When BaPt4CuSn2 (R-3m) is calculated with r²SCAN, the G is 24.9 GPa, the Young's modulus E is 68.9 GPa, the Poisson ratio is 0.38, the density ρ is 12.3 g/cm3, the B is 92.0 GPa and the universal anisotropy index A^U is 2.3.
We ran r²SCAN on InPt2Y5 (I4/mcm, no. 140) and found that its G is 19.7 GPa, its Young's modulus E is 53.7 GPa, its Poisson ratio is 0.36, its density ρ is 7.57 g/cm3, its B is 65.6 GPa and its universal anisotropy index A^U is 1.4.
When Mn2CaN2 (P-3m1, no. 164) is calculated with r²SCAN, the G is 73 GPa and the Young's modulus E is 181 GPa.
When Hf3CeO8 (P1, no. 1) is calculated with r²SCAN, the G is 97 GPa and the Young's modulus E is 251 GPa.